Computed values

r2SCAN+U run on Cs₂NaUOF₅ [I4mm] finished: unit cell volume = 386.4 Å³, number of atoms in the cell = 20
r²SCAN run on NbFe₄Au [F-43m] finished: unit cell volume (Z = 4) = 324.2 Å³, volume per atom = 13.51 Å³